Formula, Space group, Case, Theory, Cleaving energy [J/m2]
hexagonal Al2SeS, "P6_3mc, No. 186", "atomically thin sheet, 2 monolayers", PET-OMAD-S+D3(BJ) (machine-learned potential), 0.44
rhombohedral BN, -, "atomically thin sheet, 1 ML", DFT-LDA, 0.18
GeAsSe, Pnna, "sheet, 1 layer", r2SCAN+D3(BJ), 0.30
monoclinic CaCdBr4, "P2/m, No. 10", "atomically thin sheet, 2 monolayers", DFT-LDA, 0.14
MoSe2, P21/m, "sheet, 2 layers", r2SCAN+D3(BJ), 0.43
monoclinic BiTaS4, "Cm, No. 8", "atomically thin sheet, 4 monolayers", PBE+D3(BJ), 0.44
monoclinic Bi2Sb2Se3Te3, "Pm, No. 6", "atomically thin sheet, 1 ML", MACE-MPA-0+D3(BJ) (machine-learned potential), 0.44
CdI2-type MgI2, -, "atomically thin sheet, 1 ML", PBE+D3(BJ), 0.21
monoclinic In3GaSe4, "P2_1/m, No. 11", "atomically thin sheet, 1 ML", PET-OMat-S+D3(BJ) (machine-learned potential), 0.30
Ti2N2FBr, Pmm2, "sheet, 1 layer", LDA+U, 0.27
rhombohedral MoSeTe, "R3m, No. 160", "atomically thin sheet, 1 ML", DFT-LDA, 0.26
rhombohedral C, "R-3m, No. 166", "atomically thin sheet, 1 ML", DFT-LDA, 0.24
InGaSe2, P63mc, "sheet, 2 layers", PET-MAD-S 1.6+D3(BJ) (machine-learned potential), 0.31
orthorhombic WMoS4, "Pmmn, No. 59", "atomically thin sheet, 2 monolayers", DFT-LDA, 0.29
rhombohedral ZrSeTe, "R3m, No. 160", "atomically thin sheet, 2 monolayers", PBE+D3(BJ), 0.44
trigonal HfO2, "P-3m1, No. 164", "atomically thin sheet, 2 monolayers", PBE+D3(BJ), 0.35